{"compound": "CdSnAsP", "space_group": "I212121", "system": "Li on Cd's site", "method": "r2SCAN+rVV10 with HSE06 band edges", "charge-state transition level (0/-1) referenced to the VBM [eV]": 0.03, "charge-state transition level (0/-1) under the CBM [eV]": 0.72}
{"compound": "rhombohedral ordered CaMg0.5Zn1.5", "space_group": "R-3m", "method": "HSE06", "computed band-gap energy [eV]": 0.0}
{"compound": "Sr2HoRuO6", "space_group": "P21/c", "system": "(010) surface, ending in O over O and Sr, from the bulk band edges", "method": "r2SCAN", "remark": "4f levels left out", "surface electron affinity χ [eV]": 4.5}
{"compound": "P63/mmc Zr(0001) on P63/mmc MoS2(0001)", "method": "r2SCAN+rVV10", "smallest cross-interface atomic separation [angstrom]": 2.56, "interface dipole (ID) [eV]": -0.553}
{"compound": "rhombohedral diantimony tritelluride", "method": "r2SCAN+U+rVV10", "sliding barrier ΔE_slide [meV/Å²]": 2.81}
{"compound": "cubic PbSe(110) on top of cubic Si(110), lattice match 2", "method": "r2SCAN+rVV10", "work of separation [J m⁻²]": 1.23, "smallest cross-interface atomic separation [angstrom]": 2.32, "interface dipole (ID) [eV]": -0.942}
{"compound": "rhombohedral La2MnNiO6", "space_group": "R-3", "method": "MS-B86bl", "maximum local spin moment [μB]": 2.918, "expt.": "La2MnNiO6 (double perovskite): ordered moment 3 μB (ceramic, for Mn, neutron diffraction)"}
{"compound": "tetragonal Hf2MnIr", "space_group": "P4/mmm", "method": "r2SCAN", "n(Hf 5d) per atom summed over filled states": 3.0, "hafnium 5d band centre (filled states only, Fermi level at zero) [eV]": -2.74, "n(Mn 3d) per atom summed over filled states": 6.0, "manganese 3d band centre (filled states only, Fermi level at zero) [eV]": -1.11, "n(Ir 5d) per atom summed over filled states": 7.9, "iridium 5d band centre (filled states only, Fermi level at zero) [eV]": -3.71}
{"compound": "monoclinic BaCdSn2F8", "space_group": "P2/m", "method": "r2SCAN+rVV10", "computed band-gap energy [eV]": 3.1}
{"compound": "monoclinic C2HgN2Se2", "space_group": "P2_1/c", "method": "HSE06+D3", "a-axis length [angstrom]": 6.115, "cell parameter along the b axis [angstrom]": 4.319, "c-axis length [angstrom]": 12.00, "density ρ [g cm⁻³]": 4.306, "average nearest-neighbour interatomic distance [angstrom]": 1.540, "β (conventional cell) [degrees]": 92.17}
{"compound": "monoclinic ZrCoZn3", "space_group": "P2_1/m", "method": "r2SCAN", "mean atomic volume [Å^3/atom]": 15}
{"compound": "tetragonal Li10Zn4O9", "space_group": "P4_2/nmc", "method": "r2SCAN", "Li-projected ⟨ωph⟩ [cm⁻¹]": 461, "Zn-projected ⟨ωph⟩ [cm⁻¹]": 183, "O-projected ⟨ωph⟩ [cm⁻¹]": 412}
{"compound": "orthorhombic BaAu2Al3", "space_group": "Cmcm", "method": "r2SCAN", "spectral position of the reflectivity minimum [nm]": 400, "reflectivity at the dip wavelength [%]": 55}
{"compound": "monoclinic TeSO4", "space_group": "Cc", "method": "r2SCAN", "optical dielectric constant": 3.96, "ε_ion": 12.5, "refractive index": 1.99, "optical birefringence": 0.265, "reflectivity below the band gap": 0.109, "αe [Å³ per formula unit]": 10.7}
{"compound": "monoclinic Rb3Pb2USe6", "space_group": "C2/m", "method": "r2SCAN+rVV10", "size of the spin moment per uranium atom with spin-orbit interaction included [μB]": 1.22}
{"compound": "trigonal Nb3MoAl2C2(11-20) surface", "space_group": "P3m1", "system": "t_film = 7.7 Å", "method": "r2SCAN", "surface energy γ [J m⁻²]": 2.7}
{"compound": "tetragonal beryllium diphosphide", "space_group": "P4_12_12", "method": "HSE06", "net magnetic moment μ [μ_B/atom]": 0.0}
{"compound": "monoclinic ordered AgTe0.5S1.5", "space_group": "Cc", "system": "sulfur self-interstitial", "method": "DD-RSH-CAM", "charge-state transition level (+1/0) referenced to the VBM [eV]": 0.78, "charge-state transition level (+1/0) under the CBM [eV]": 1.80, "charge-state transition level (0/-1) referenced to the VBM [eV]": 1.93, "charge-state transition level (0/-1) under the CBM [eV]": 0.65, "charge-state transition level (-1/-2) referenced to the VBM [eV]": 2.44, "charge-state transition level (-1/-2) under the CBM [eV]": 0.15}
{"compound": "orthorhombic Fe5Ga", "space_group": "Cmmm", "method": "r2SCAN", "interband contribution to ε2 at 3 eV": 14, "interband contribution to ε2 at 5 eV": 6.2}
{"compound": "orthorhombic ZnCrN2(100) surface", "space_group": "Pna2_1", "system": "top layer ZnCrN2, then ZnCrN2", "method": "r2SCAN", "WF [eV]": 3.9}
{"compound": "tetragonal VCoGe2", "space_group": "P4/nmm", "system": "+0.5% (001) biaxial strain", "method": "r2SCAN", "strain along the (001) plane normal [%]": -0.385}
{"compound": "V2Co3Ga2", "space_group": "R-3m", "method": "r2SCAN", "unscreened plasma energy of the conduction electrons [eV]": 3.09, "minimum Drude plasma frequency over polarization directions [eV]": 2.85, "lowest plasmon excitation energy [eV]": 15.65, "opaque-surface solar absorptance α_sol [%]": 45, "light transmittance τv of a 10 nm layer [%]": 12, "width of the hyperbolic region [eV]": 0.00}
{"compound": "ordered Hf0.5Zr0.5O2", "space_group": "Pc", "system": "magnesium–yttrium complex (Mg_{Hf}–Y_{Hf}), long-range-ordered alloy", "method": "HSE06", "remark": "the host may rearrange around Mg_Hf–Y_Hf(+1); Mg_Hf–Y_Hf can rearrange into a lower defect", "charge-state transition level (+1/0) referenced to the VBM [eV]": 0.65, "charge-state transition level (+1/0) under the CBM [eV]": 4.93}
{"compound": "tetragonal CrZrTaO6", "space_group": "P4_2nm", "method": "r2SCAN+U shifted to the HSE06 gap", "long-wavelength limit of the optical refractive index n∞": 2.14, "optical dielectric constant": 4.60, "refractive index n (λ = 589 nm)": 2.20, "long-wavelength birefringence": 0.114, "birefringence (λ = 589 nm)": 0.119, "νd": 30}
{"compound": "cubic Cs4MgI6", "space_group": "Im-3m", "method": "r2SCAN+rVV10", "ΔHf [eV/atom]": -1.6}
{"compound": "rhombohedral LaAgO2", "space_group": "R-3m", "method": "r2SCAN", "largest eigenvalue of κ_lat (r2SCAN, phonon BTE, T = 300 K) [W m⁻¹ K⁻¹]": 9.46}
{"compound": "P2/c MgWO4(010) on P63/mmc InSe(0001)", "method": "r2SCAN+rVV10", "work of separation [J m⁻²]": 0.28, "smallest cross-interface atomic separation [angstrom]": 3.17, "interface dipole (ID) [eV]": -0.04}
{"compound": "emplectite BiCuS2(001) deposited on cubic ZnTe(100)", "method": "r2SCAN+rVV10 with HSE06 band edges", "hole barrier from BiCuS2 into ZnTe [eV]": -1.25, "electron barrier from ZnTe into BiCuS2 [eV]": -2.08}
{"compound": "monoclinic Mg5Rh", "space_group": "C2/m", "method": "r2SCAN", "plasma frequency ωp [eV]": 5.13, "√⟨v_F²⟩ [×10⁵ m/s]": 7.87, "product of resistivity and mean free path [×10⁻¹⁶ Ω m²]": 15.5, "ħω_p,min [eV]": 4.31, "largest principal value of ωp [eV]": 6.06, "ρ × λ (best axis) [×10⁻¹⁶ Ω m²]": 11.7}
{"compound": "cubic Fr2PtI6", "space_group": "Fm-3m", "method": "r2SCAN+rVV10", "mean atomic volume [Å^3/atom]": 41}
{"compound": "Si7C", "space_group": "P-43m", "system": "(100) surface, ending in 2 Si over SiC and, on the other side, ending in 2 Si over 2 Si and SiC", "method": "r2SCAN", "surface energy γ̄ (mean of top and bottom surfaces) [J m⁻²]": 1.44, "tensile surface stress averaged over both faces and all in-plane directions [N/m]": 2.0}
{"compound": "orthorhombic Y4ZnTe3", "space_group": "Cmmm", "method": "r2SCAN+rVV10", "color coordinate L*": 61, "color coordinate a*": 6, "color parameter b*": 3, "colour coordinate C* (CIELAB)": 7}